compound; space group; system; theory; result
Cd2SnGeAs4; I-4, tetragonal; S_i defect; the study of a defect (r2SCAN+rVV10, against HSE06's band edges); "defect's formation energy in mid-gap, under the growth that favours it 2.14 eV; interstitial's formation energy in mid-gap, from its element 0.92 eV"
Hf2TiS6; C2/m, monoclinic; hafnium-site vanadium, at the defect's most favorable μ limit; r2SCAN+rVV10 with HSE06 band edges; "formation energy with Fermi level at valence band top (charge +1) 0.28 eV; formation energy with Fermi level at valence band top (charge 0) 0.66 eV; formation energy with Fermi level at valence band top (charge -1) 1.22 eV"
BiSn5Te4; I4/mmm, tetragonal; -; r2SCAN+rVV10; "electrons per atom (filled shells, Bi 6s) 1.8; band centre from the Fermi level (filled shells, Bi 6s) -10.80 eV; electrons per atom (filled shells, Bi 6p) 3.3; band centre from the Fermi level (filled shells, Bi 6p) -2.65 eV; electrons per atom (filled shells, Sn 5s) 1.8; band centre from the Fermi level (filled shells, Sn 5s) -6.45 eV"
TmRh4Ge2; Pnma, orthorhombic; -; DFT (r2SCAN); states at the Fermi level 0.37 per eV per atom
ScTi15O32; P-4m2, tetragonal; -; r2SCANh; theoretical band gap 0.47 eV
Li2BeGeO4; I-4, tetragonal; -; evGW0; theoretical band gap 8.32 eV
MgHgCdS3; P3m1, trigonal; -; PBE0@PBE; theoretical band gap 2.38 eV
Ni2Cu; C2/c; (010) surface, 8.6 Å film; DFT (PBEsol); theoretical band gap 0.00 eV